First-principles data

| compound | space group | functional | result | experiment |
|---|---|---|---|---|
| LaAuGa | P63/mmc | DFT (PBEsol) | elastic Debye temperature 227.9 K | - |
| Au2 Ca5 | C2/c | r²SCAN+rVV10 | spin polarisation of the current, negative for the minority spin 0.0 %; root-mean-square Fermi velocity 3.62 10⁵ m/s; lowest plasma frequency of any direction 2.74 eV; resistivity times mean free path 22.7 10⁻¹⁶ Ω m²; resistivity times mean free path, along the best axis 20.0 10⁻¹⁶ Ω m²; resistivity times mean free path, along the worst axis 24.6 10⁻¹⁶ Ω m² | - |
| diamond (carbon) | - | PBE+D4 | hole mass (harmonic mean over directions) 0.344 m_e | hole mass 1.1 m_e (diamond, 300 K) |
| CsF | P63/mmc | r²SCANh | formation energy -2.83 eV/atom | CsF (Fm-3m): formation enthalpy -553 kJ/mol (298 K) |